DFT results

Task: estimate the r2SCAN meta-GGA result for LaTa3O9 (space group P21/m).
Answer: unit-cell volume (26 atoms) 342.4 Å³

Q: What does r2SCAN meta-GGA give for Rb4KH5 (space group R-3m)?
A: The unit-cell volume (hexagonal axes) is 784.3 Å³ and the number of formula units Z is 3.

Q: What does DFT (PBEsol) give for K4ZnPAs (space group Cm)?
A: The unit-cell volume (14 atoms) is 482.5 Å³.

Task: estimate the DFT (PBEsol) result for Li4SrSe2I2 (space group P4/mmm).
Answer: unit-cell volume 247.2 Å³ and number of atoms in the cell 9

Task: estimate the PET-MAD-S 1.6 (machine-learned potential) result for rock-salt gallium mononitride (space group Fm-3m).
Answer: unit-cell volume (Z = 4) 75.11 Å³

Q: What does DFT (PBE) give for BeCd3Hg3S7 (space group R3m)?
A: The unit-cell volume (hexagonal axes, Z = 3) is 1053 Å³ and the volume per atom is 25.08 Å³.

Q: What does rev-vdW-DF2 give for WReTe4 (space group P-6m2)?
A: The unit-cell volume is 154.1 Å³ and the number of atoms in the cell is 6.

Task: estimate the DFT (PBEsol) result for gaspéite (nickelous carbonate).
Answer: unit-cell volume (hexagonal axes, 30 atoms) 261.7 Å³